Crystal  Symmetry  Case  Method  Deepest defect energy level (above the VBM or below the CBM, whichever is closer) [eV]
La$_{3}$Al$_{5}$O$_{12}$  Ia$\bar{3}$d  interstitial magnesium atom  r2SCAN, against HSE06's band edges  0.93